DFT results

According to r²SCAN, TiTa₂Al₉ [Fmmm, orthorhombic] has a conventional cell volume (Z = 4) of 751.0 Å³.

According to GGA-PBEsol, L12 Fe3Ni [Pm-3m] has a volume of the unit cell of 42.18 Å³, a number of formula units Z of 1 and a volume per atom of 10.55 Å³.

According to optB88-vdW, Sb₂TeSe [P3m1, trigonal] has a volume of the conventional unit cell of 382.7 Å³ and a number of atoms in the cell of 12.

According to HSE, LiICl₂ [P6₃/mmc, hexagonal] has a volume of the conventional unit cell (8 atoms) of 220.4 Å³.

According to r²SCAN+U, Cs₂NiO₄ [Pnma, orthorhombic] has a unit cell volume (Z = 4) of 580.2 Å³.

According to r²SCAN+D4, alpha-manganese(II) molybdate has a volume of the unit cell of 672.0 Å³ and a number of atoms in the cell of 48.

According to EAM (force field), TaWMo6 [Pm] has a volume of the conventional unit cell (Z = 1) of 127.3 Å³.

At the r²SCAN level, BaPbBi2 [Cmcm] shows a cell volume (Z = 4) of 588.6 Å³ and a volume per atom of 36.79 Å³.

According to GGA-PBEsol, MgZnHg2O4 [P-1] has a volume of the unit cell of 104.6 Å³ and a number of atoms in the cell of 8.

At the vdW-DF2 level, boron nitride [P6̄m2, hexagonal] shows a cell volume V of 38.21 Å³ and a number of atoms in the cell of 4.

At the GGA-PBE level, WMn [Cmmm, orthorhombic] shows a unit cell volume of 55.61 Å³, a number of atoms in the cell of 4 and a volume per atom of 13.90 Å³.

At the r²SCAN level, NdInO [P4/nmm] shows a conventional cell volume of 137.7 Å³, a number of formula units Z of 2 and a volume per atom of 22.95 Å³.